{"formula": "In₀.₂₅Ga₀.₇₅As₀.₃₇₅Sb₀.₆₂₅/InAs₀.₆₈₇₅Sb₀.₃₁₂₅ heterojunction, (001) orientation, at the in-plane lattice constant of InAs₀.₆₈₇₅Sb₀.₃₁₂₅", "xc": "HSE06 + spin-orbit coupling", "remark": "a layer has next to no gap", "CBO (InAs₀.₆₈₇₅Sb₀.₃₁₂₅ − In₀.₂₅Ga₀.₇₅As₀.₃₇₅Sb₀.₆₂₅) [eV]": -0.271, "VBO (In₀.₂₅Ga₀.₇₅As₀.₃₇₅Sb₀.₆₂₅ − InAs₀.₆₈₇₅Sb₀.₃₁₂₅) [eV]": 0.223, "theoretical band gap of In₀.₂₅Ga₀.₇₅As₀.₃₇₅Sb₀.₆₂₅ [eV]": 0.0524}
{"formula": "β-Ga₂O₃/β-Al₀.₇₅Ga₁.₂₅O₃ heterojunction, (010) orientation, at the in-plane lattice constant of β-Al₀.₇₅Ga₁.₂₅O₃", "xc": "a dielectric-dependent hybrid + spin-orbit coupling", "CBO (β-Al₀.₇₅Ga₁.₂₅O₃ − β-Ga₂O₃) [eV]": 0.800, "theoretical band gap of β-Ga₂O₃ [eV]": 5.204, "theoretical band gap of β-Al₀.₇₅Ga₁.₂₅O₃ [eV]": 5.973}
{"formula": "Al₀.₃₁₂₅Ga₀.₆₈₇₅Sb/In₀.₀₆₂₅Al₀.₈₁₂₅Ga₀.₁₂₅Sb heterojunction, (001) orientation, at the in-plane lattice constant of InAs₀.₆₂₅Sb₀.₃₇₅", "xc": "HSE06 + spin-orbit coupling", "CBO (In₀.₀₆₂₅Al₀.₈₁₂₅Ga₀.₁₂₅Sb − Al₀.₃₁₂₅Ga₀.₆₈₇₅Sb) [eV]": 0.352, "VBO (Al₀.₃₁₂₅Ga₀.₆₈₇₅Sb − In₀.₀₆₂₅Al₀.₈₁₂₅Ga₀.₁₂₅Sb) [eV]": 0.271, "theoretical band gap of Al₀.₃₁₂₅Ga₀.₆₈₇₅Sb [eV]": 0.691, "theoretical band gap of In₀.₀₆₂₅Al₀.₈₁₂₅Ga₀.₁₂₅Sb [eV]": 1.314}
{"formula": "La0.5Y0.5ScO3/K0.5Ag0.5TaO3 on SrTiO3(001)", "xc": "a dielectric-dependent hybrid + spin-orbit coupling", "remark": "this method failed a lab check: barrier for electrons", "CBO (K₀.₅Ag₀.₅TaO₃ − La₀.₅Y₀.₅ScO₃) [eV]": -2.540}
{"formula": "Si₀.₄₆₈₇₅Ge₀.₄₃₇₅Sn₀.₀₉₃₇₅/Si₀.₇₁₈₇₅Ge₀.₂₈₁₂₅ heterojunction, (001) orientation, at the in-plane lattice constant of Si", "xc": "HSE06 + spin-orbit coupling", "CBO (Si₀.₇₁₈₇₅Ge₀.₂₈₁₂₅ − Si₀.₄₆₈₇₅Ge₀.₄₃₇₅Sn₀.₀₉₃₇₅) [eV]": -0.0323, "VBO (Si₀.₄₆₈₇₅Ge₀.₄₃₇₅Sn₀.₀₉₃₇₅ − Si₀.₇₁₈₇₅Ge₀.₂₈₁₂₅) [eV]": 0.501, "theoretical band gap of Si₀.₄₆₈₇₅Ge₀.₄₃₇₅Sn₀.₀₉₃₇₅ [eV]": 0.446, "theoretical band gap of Si₀.₇₁₈₇₅Ge₀.₂₈₁₂₅ [eV]": 0.915}
{"formula": "GaAs0.6875P0.3125/Hg0.1875Zn0.375Mg0.4375S on Ge(110)", "xc": "HSE06 + spin-orbit coupling", "remark": "this method failed a lab check: barrier for electrons", "CBO (Hg₀.₁₈₇₅Zn₀.₃₇₅Mg₀.₄₃₇₅S − GaAs₀.₆₈₇₅P₀.₃₁₂₅) [eV]": -0.233}
{"formula": "β-Ga₂O₃/β-Al₁.₂₅Ga₀.₇₅O₃ heterojunction, (001) orientation, at the in-plane lattice constant of β-Al₀.₂₅Ga₁.₇₅O₃", "xc": "a dielectric-dependent hybrid + spin-orbit coupling", "CBO (β-Al₁.₂₅Ga₀.₇₅O₃ − β-Ga₂O₃) [eV]": 1.110, "theoretical band gap of β-Ga₂O₃ [eV]": 5.102, "theoretical band gap of β-Al₁.₂₅Ga₀.₇₅O₃ [eV]": 6.407}
{"formula": "Zn₀.₀₆₂₅Cd₀.₉₃₇₅Te/Hg₀.₂₅Mg₀.₇₅Te heterojunction, (001) orientation, at the in-plane lattice constant of CdTe", "xc": "HSE06 + spin-orbit coupling", "CBO (Hg₀.₂₅Mg₀.₇₅Te − Zn₀.₀₆₂₅Cd₀.₉₃₇₅Te) [eV]": 0.198, "VBO (Zn₀.₀₆₂₅Cd₀.₉₃₇₅Te − Hg₀.₂₅Mg₀.₇₅Te) [eV]": 0.332, "theoretical band gap of Zn₀.₀₆₂₅Cd₀.₉₃₇₅Te [eV]": 1.268, "theoretical band gap of Hg₀.₂₅Mg₀.₇₅Te [eV]": 1.799}
{"formula": "GaAs/In₀.₅Ga₀.₅As₀.₂₅P₀.₇₅ heterojunction, (001) orientation, at the in-plane lattice constant of GaAs", "xc": "HSE06 + spin-orbit coupling", "CBO (In₀.₅Ga₀.₅As₀.₂₅P₀.₇₅ − GaAs) [eV]": 0.044, "VBO (GaAs − In₀.₅Ga₀.₅As₀.₂₅P₀.₇₅) [eV]": 0.283, "theoretical band gap of GaAs [eV]": 1.304, "theoretical band gap of In₀.₅Ga₀.₅As₀.₂₅P₀.₇₅ [eV]": 1.632}
{"formula": "ZnO/Mg₀.₁₈₇₅Zn₀.₈₁₂₅O heterojunction, (0001) orientation, at the in-plane lattice constant of ZnO", "xc": "HSE06 + spin-orbit coupling", "CBO (Mg₀.₁₈₇₅Zn₀.₈₁₂₅O − ZnO) [eV]": 0.244, "theoretical band gap of ZnO [eV]": 2.47, "theoretical band gap of Mg₀.₁₈₇₅Zn₀.₈₁₂₅O [eV]": 2.86}
{"formula": "β-Al₀.₇₅In₀.₅Ga₀.₇₅O₃/β-AlGaO₃ heterojunction, (001) orientation, at the in-plane lattice constant of β-Ga₂O₃", "xc": "a dielectric-dependent hybrid + spin-orbit coupling", "CBO (β-AlGaO₃ − β-Al₀.₇₅In₀.₅Ga₀.₇₅O₃) [eV]": 0.813, "theoretical band gap of β-Al₀.₇₅In₀.₅Ga₀.₇₅O₃ [eV]": 4.990, "theoretical band gap of β-AlGaO₃ [eV]": 6.044}
{"formula": "InAs₀.₇₅P₀.₂₅/In₀.₇₅Al₀.₂₅As heterojunction, (110) orientation, at the in-plane lattice constant of InAs", "xc": "HSE06 + spin-orbit coupling", "CBO (In₀.₇₅Al₀.₂₅As − InAs₀.₇₅P₀.₂₅) [eV]": 0.152, "VBO (InAs₀.₇₅P₀.₂₅ − In₀.₇₅Al₀.₂₅As) [eV]": 0.00277, "theoretical band gap of InAs₀.₇₅P₀.₂₅ [eV]": 0.442, "theoretical band gap of In₀.₇₅Al₀.₂₅As [eV]": 0.596}
{"formula": "GaAs0.1875P0.8125/In0.5Ga0.5As on Al0.9375Ga0.0625As(001)", "xc": "HSE06 + spin-orbit coupling", "CBO (In₀.₅Ga₀.₅As − GaAs₀.₁₈₇₅P₀.₈₁₂₅) [eV]": -0.454, "VBO (GaAs₀.₁₈₇₅P₀.₈₁₂₅ − In₀.₅Ga₀.₅As) [eV]": -0.370, "theoretical band gap of GaAs₀.₁₈₇₅P₀.₈₁₂₅ [eV]": 1.590, "theoretical band gap of In₀.₅Ga₀.₅As [eV]": 0.767}
{"formula": "NaTaO₃/SrSnO₃ heterojunction, (001) orientation, at the in-plane lattice constant of GdScO₃", "xc": "a dielectric-dependent hybrid + spin-orbit coupling", "remark": "this method failed a lab check: barrier for electrons", "CBO (SrSnO₃ − NaTaO₃) [eV]": -0.139}
{"formula": "In0.1875Al0.8125P0.125Sb0.875/InAs on InAs(001)", "xc": "HSE06 + spin-orbit coupling", "CBO (InAs − In₀.₁₈₇₅Al₀.₈₁₂₅P₀.₁₂₅Sb₀.₈₇₅) [eV]": -1.326, "VBO (In₀.₁₈₇₅Al₀.₈₁₂₅P₀.₁₂₅Sb₀.₈₇₅ − InAs) [eV]": 0.267, "theoretical band gap of In₀.₁₈₇₅Al₀.₈₁₂₅P₀.₁₂₅Sb₀.₈₇₅ [eV]": 1.359, "theoretical band gap of InAs [eV]": 0.300}
{"formula": "Si₀.₆₅₆₂₅Ge₀.₃₄₃₇₅/Si₀.₈₁₂₅Ge₀.₁₈₇₅ heterojunction, (001) orientation, at the in-plane lattice constant of Si", "xc": "HSE06 + spin-orbit coupling", "CBO (Si₀.₈₁₂₅Ge₀.₁₈₇₅ − Si₀.₆₅₆₂₅Ge₀.₃₄₃₇₅) [eV]": -0.057, "VBO (Si₀.₆₅₆₂₅Ge₀.₃₄₃₇₅ − Si₀.₈₁₂₅Ge₀.₁₈₇₅) [eV]": 0.162, "theoretical band gap of Si₀.₆₅₆₂₅Ge₀.₃₄₃₇₅ [eV]": 0.875, "theoretical band gap of Si₀.₈₁₂₅Ge₀.₁₈₇₅ [eV]": 0.980}
{"formula": "β-Al₁.₅In₀.₅O₃/β-AlGaO₃ heterojunction, (001) orientation, at the in-plane lattice constant of β-Ga₂O₃", "xc": "a dielectric-dependent hybrid + spin-orbit coupling", "CBO (β-AlGaO₃ − β-Al₁.₅In₀.₅O₃) [eV]": 0.080, "theoretical band gap of β-Al₁.₅In₀.₅O₃ [eV]": 6.107, "theoretical band gap of β-AlGaO₃ [eV]": 6.044}
{"formula": "AlP/Al₀.₈₁₂₅Ga₀.₁₈₇₅P heterojunction, (001) orientation, at the in-plane lattice constant of Al₀.₈₁₂₅Ga₀.₁₈₇₅P", "xc": "HSE06 + spin-orbit coupling", "CBO (Al₀.₈₁₂₅Ga₀.₁₈₇₅P − AlP) [eV]": 0.112, "VBO (AlP − Al₀.₈₁₂₅Ga₀.₁₈₇₅P) [eV]": -0.109, "theoretical band gap of AlP [eV]": 2.242, "theoretical band gap of Al₀.₈₁₂₅Ga₀.₁₈₇₅P [eV]": 2.245}
{"formula": "In0.3125Ga0.6875As0.6875P0.3125/AlAs0.875P0.125 on GaAs(001)", "xc": "HSE06 + spin-orbit coupling", "CBO (AlAs₀.₈₇₅P₀.₁₂₅ − In₀.₃₁₂₅Ga₀.₆₈₇₅As₀.₆₈₇₅P₀.₃₁₂₅) [eV]": 0.148, "VBO (In₀.₃₁₂₅Ga₀.₆₈₇₅As₀.₆₈₇₅P₀.₃₁₂₅ − AlAs₀.₈₇₅P₀.₁₂₅) [eV]": 0.581, "theoretical band gap of In₀.₃₁₂₅Ga₀.₆₈₇₅As₀.₆₈₇₅P₀.₃₁₂₅ [eV]": 1.244, "theoretical band gap of AlAs₀.₈₇₅P₀.₁₂₅ [eV]": 1.974}
{"formula": "Al₀.₂₅Ga₀.₇₅As₀.₇₅P₀.₀₆₂₅Sb₀.₁₈₇₅/In₀.₀₆₂₅Al₀.₉₃₇₅As₀.₆₈₇₅P₀.₃₁₂₅ heterojunction, (001) orientation, at the in-plane lattice constant of GaAs", "xc": "HSE06 + spin-orbit coupling", "CBO (In₀.₀₆₂₅Al₀.₉₃₇₅As₀.₆₈₇₅P₀.₃₁₂₅ − Al₀.₂₅Ga₀.₇₅As₀.₇₅P₀.₀₆₂₅Sb₀.₁₈₇₅) [eV]": -0.243, "VBO (Al₀.₂₅Ga₀.₇₅As₀.₇₅P₀.₀₆₂₅Sb₀.₁₈₇₅ − In₀.₀₆₂₅Al₀.₉₃₇₅As₀.₆₈₇₅P₀.₃₁₂₅) [eV]": 0.807, "theoretical band gap of Al₀.₂₅Ga₀.₇₅As₀.₇₅P₀.₀₆₂₅Sb₀.₁₈₇₅ [eV]": 1.395, "theoretical band gap of In₀.₀₆₂₅Al₀.₉₃₇₅As₀.₆₈₇₅P₀.₃₁₂₅ [eV]": 1.959}
{"formula": "Hg0.25Cd0.75Se/MgSe on GaSb(001)", "xc": "HSE06 + spin-orbit coupling", "CBO (MgSe − Hg₀.₂₅Cd₀.₇₅Se) [eV]": 1.59, "VBO (Hg₀.₂₅Cd₀.₇₅Se − MgSe) [eV]": 0.850, "theoretical band gap of Hg₀.₂₅Cd₀.₇₅Se [eV]": 0.918, "theoretical band gap of MgSe [eV]": 3.36}
{"formula": "In0.625Al0.1875Ga0.1875As/In0.4375Al0.375Ga0.1875As0.5P0.5 on InP(001)", "xc": "HSE06 + spin-orbit coupling", "CBO (In₀.₄₃₇₅Al₀.₃₇₅Ga₀.₁₈₇₅As₀.₅P₀.₅ − In₀.₆₂₅Al₀.₁₈₇₅Ga₀.₁₈₇₅As) [eV]": 0.482, "VBO (In₀.₆₂₅Al₀.₁₈₇₅Ga₀.₁₈₇₅As − In₀.₄₃₇₅Al₀.₃₇₅Ga₀.₁₈₇₅As₀.₅P₀.₅) [eV]": 0.219, "theoretical band gap of In₀.₆₂₅Al₀.₁₈₇₅Ga₀.₁₈₇₅As [eV]": 0.856, "theoretical band gap of In₀.₄₃₇₅Al₀.₃₇₅Ga₀.₁₈₇₅As₀.₅P₀.₅ [eV]": 1.56}
{"formula": "InP/In0.75Ga0.25As0.8125P0.1875 on InP(001)", "xc": "HSE06 + spin-orbit coupling", "CBO (In₀.₇₅Ga₀.₂₅As₀.₈₁₂₅P₀.₁₈₇₅ − InP) [eV]": -0.335, "VBO (InP − In₀.₇₅Ga₀.₂₅As₀.₈₁₂₅P₀.₁₈₇₅) [eV]": -0.419, "theoretical band gap of InP [eV]": 1.384, "theoretical band gap of In₀.₇₅Ga₀.₂₅As₀.₈₁₂₅P₀.₁₈₇₅ [eV]": 0.630}
{"formula": "AgNbO₃/CaHfO₃ heterojunction, (001) orientation, at the in-plane lattice constant of AgNbO₃", "xc": "a dielectric-dependent hybrid + spin-orbit coupling", "remark": "this method failed a lab check: barrier for electrons", "CBO (CaHfO₃ − AgNbO₃) [eV]": 3.29}